Cu<sub>2</sub>Ni<sub>7</sub> (space group C2/m) / PBEsol / conventional cell volume 190.2 Å³ / number of atoms in the cell 18
AgYBa<sub>2</sub>O<sub>4</sub> (space group P4/mmm) / r2SCAN / volume of the unit cell 161.1 Å³ / number of atoms in the cell 8
V5Pd4Pt (space group P4/mmm) / r2SCAN / unit cell volume (10 atoms) 142.4 Å³
PbGaTlHf<sub>4</sub>N<sub>2</sub> (space group P3m1) / r2SCAN / unit-cell volume (9 atoms) 159.8 Å³ / volume per atom 17.76 Å³
Ti2Rh (space group I4/mcm) / PET-MAD-S 1.6 (machine-learned potential) / unit cell volume 195.0 Å³ / number of formula units Z 4 / volume per atom 16.25 Å³
Al<sub>3</sub>Ru<sub>4</sub>Nb (space group P4/mmm) / AM05 / unit cell volume (Z = 1) 110.2 Å³
AuAl (space group P63/mcm) / EAM (force field) / cell volume 233.8 Å³ / number of atoms in the cell 12
TiSi<sub>2</sub>O<sub>6</sub> (space group C222) / PET-OMat-S (machine-learned potential) / conventional cell volume 288.3 Å³ / number of atoms in the cell 18 / volume per atom 16.02 Å³
TiZrS<sub>4</sub> (space group C2/m) / r2SCAN+D3(BJ) / unit cell volume 251.2 Å³ / number of formula units Z 2
Cd<sub>4</sub>TeSe<sub>2</sub>S (space group I-42m) / HSE06 / unit cell volume 471.7 Å³ / number of atoms in the cell 16 / volume per atom 29.48 Å³
BeH<sub>5</sub>B (space group P2<sub>1</sub>) / PBE / volume of the unit cell (14 atoms) 161.4 Å³
Ag / PBE / unit-cell volume 71.30 Å³ / number of atoms in the cell 4 / volume per atom 17.82 Å³
MoVP<sub>2</sub> (space group P6<sub>3</sub>/mmc) / LDA / cell volume (Z = 2) 106.7 Å³
TiLaNO<sub>2</sub> (space group Pmma) / r2SCAN / volume of the conventional unit cell (10 atoms) 123.1 Å³
C10H6B2F4N4 (space group C2/m) / HSE06+D3(BJ) / unit cell volume (Z = 2) 552.1 Å³
BiIn<sub>2</sub>Te (space group Cmcm) / r2SCAN+D4 / unit cell volume (16 atoms) 524.0 Å³ / volume per atom 32.75 Å³
HfNb6Mo2 (space group C2/m) / PET-OMat-S (machine-learned potential) / unit cell volume 324.8 Å³ / number of formula units Z 2
bixbyite Y<sub>2</sub>O<sub>3</sub> / PBEsol / conventional cell volume 1171 Å³ / number of formula units Z 16 / volume per atom 14.64 Å³
TiGeO<sub>4</sub> (space group Cm) / MACE-MPA-0 (machine-learned potential) / unit-cell volume (24 atoms) 282.4 Å³
NaCl-type CdSe / r2SCAN / unit cell volume (8 atoms) 184.3 Å³ / volume per atom 23.04 Å³
Ga<sub>5</sub>In<sub>2</sub>P<sub>3</sub>As<sub>4</sub> (space group R3m) / GFN1-xTB (tight binding) / unit-cell volume (hexagonal axes) 996.7 Å³ / number of formula units Z 3
LaSbIn<sub>2</sub>O<sub>6</sub> (space group R32) / PBEsol / unit cell volume (hexagonal axes) 411.8 Å³ / number of formula units Z 3
B1 ZrN / r2SCAN / conventional cell volume 96.58 Å³ / number of atoms in the cell 8
Au / PET-OMAD-S (machine-learned potential) / unit-cell volume 67.75 Å³ / number of atoms in the cell 4